formula; space group; case; theory; calculated band gap [eV]
ZrTa2C3; P-3m1; -; revTPSS; 0.00
tetragonal NiTi₂Zn₅(100); I4/mmm; film thickness 5.7 Å; PBEsol+DMFT; 0.00